Q: What does r²SCAN give for NbRuPd [Cmcm, #63]?
A: The shear modulus is 61.3 GPa, the Young's modulus is 169 GPa, the Poisson ratio is 0.38, the density is 10.8 g/cm³, the hydrostatic bulk modulus is 230 GPa and the universal anisotropy index is 2.5.